Calculations on Ba2Pd3As in Pmm2 with DFT-r2SCAN yield a DOS at the Fermi level of 0.45 per eV per atom. With DFT-r2SCAN, we obtain for CrAu3 in Pmmn a DOS at the Fermi level of 0.27 per eV per atom. Calculations on BaCa₂Ir in Cmcm, #63 with r2SCAN+rVV10 yield a DOS at the Fermi level of 0.59 per eV per atom. With DFT-r2SCAN, we obtain for Ni₂Cu₃Ga in Cmcm, #63 a DOS at the Fermi level of 0.41 per eV per atom.